{"formula": "orthorhombic Mo2C", "xc": "PBE", "unit-cell volume (Z = 4) [Å³]": 150.4}
{"formula": "Cs2LiInCl6", "sg": "Fm-3m", "xc": "PBEsol", "unit-cell volume (Z = 4) [Å³]": 1068}
{"formula": "sulvanite-type Cu3NbTe4", "xc": "HSE06", "unit-cell volume [Å³]": 218.2, "number of atoms in the cell": 8}
{"formula": "GeSSe", "sg": "Pmn21", "xc": "r2SCAN+D3(BJ)", "unit-cell volume [Å³]": 256.0, "number of atoms in the cell": 12, "volume per atom [Å³]": 21.33}
{"formula": "Nb8Cd", "sg": "I4/mmm", "xc": "vdW-DF2", "unit-cell volume (Z = 2) [Å³]": 353.3}
{"formula": "Cs2Ag2ZrTe4", "sg": "P42/mcm", "xc": "PBE", "unit-cell volume (Z = 2) [Å³]": 691.2}
{"formula": "Sc3Si4Bi3", "sg": "P2/m", "xc": "r2SCAN+rVV10", "unit-cell volume (80 atoms) [Å³]": 1836}
{"formula": "RhPtCuAl3", "sg": "Pmm2", "xc": "PBEsol", "unit-cell volume (Z = 1) [Å³]": 97.86}
{"formula": "PtSeS", "sg": "R3m", "xc": "r2SCAN+rVV10", "unit-cell volume (hexagonal axes) [Å³]": 190.3, "number of atoms in the cell": 9, "volume per atom [Å³]": 21.15}
{"formula": "rhombohedral AgBiSe2", "xc": "r2SCAN", "unit-cell volume (hexagonal axes, Z = 3) [Å³]": 298.2}
{"formula": "PtCo2", "sg": "Fd-3m", "xc": "PBEsol", "unit-cell volume (Z = 8) [Å³]": 288.8}
{"formula": "Fr2Rb2Ag4Te3Se", "sg": "Cm", "xc": "PET-MAD-S 1.6+D3(BJ) (machine-learned potential)", "unit-cell volume [Å³]": 831.2, "number of formula units Z": 2, "volume per atom [Å³]": 34.63}